[rev-vdW-DF2] tetragonal PtPd₄Cu₄ intermetallic (I4/mmm), (001)-oriented surface, 7.4 Å film (remark: doubtful): average DOS within approximately ±0.2 eV of the Fermi level = 0.929 states/eV per atom
[DFT (r2SCAN)] La2Pd3Zn4In (P-4m2): free-carrier plasma frequency = 4.40 eV, Fermi velocity vF (rms) = 5.01 ×10⁵ m/s, ρ0 × λ = 14.0 ×10⁻¹⁶ Ω m², smallest intraband plasma frequency = 3.09 eV, max. plasma freq. = 4.92 eV, ρλ product along the best axis = 11.3 ×10⁻¹⁶ Ω m²
[r²SCAN+rVV10 with HSE06 band edges] Cs₂O(0001) [R3̄m]/BiF₃(101) [Pnma] heterojunction: valence band offset (Cs₂O relative to BiF₃) = 5.40 eV
[hybrid DFT (HSE06)] GeS2 (P42/nmc), P on S's site: (+1/0) charge transition level above the VBM = 1.17 eV, (+1/0) charge transition level below the CBM = 1.09 eV, (0/−1) charge transition level above the VBM = 1.67 eV, (0/−1) charge transition level below the CBM = 0.60 eV
[DFT (r2SCAN)] rhombohedral lithium hafnium bromide Li₂HfBr₆ (R3̄): ε(0) = 8.1
[DFT (r2SCAN)] orthorhombic VCoAl intermetallic (Cmcm): vanadium electric field gradient (Vzz) = -3.28 ×10²¹ V/m², EFG asymmetry (V) = 0.14, V quadrupolar coupling constant CQ (absolute value) = 4.13 MHz, highest-frequency V NQR line = 0.883 MHz, cobalt electric field gradient (Vzz) = 3.41 ×10²¹ V/m², EFG asymmetry (Co) = 0.27
[DFT (r2SCAN)] EuNi2As2 (I4/mmm): unscreened free-electron (Drude) plasma energy = 3.77 eV, energy of the lowest-lying plasmon = 16.65 eV, −ε1/ε2 at 633 nm = 0.26, solar absorptance of an opaque sample = 45 %, T_lum (film thickness 10 nm) = 40 %, spectral width of the hyperbolic regime = 0.00 eV
[MS0] trigonal lead zinc oxide PbZn₇O₈ (P3m1): directionally averaged hole effective mass (harmonic mean) = 2.616 m₀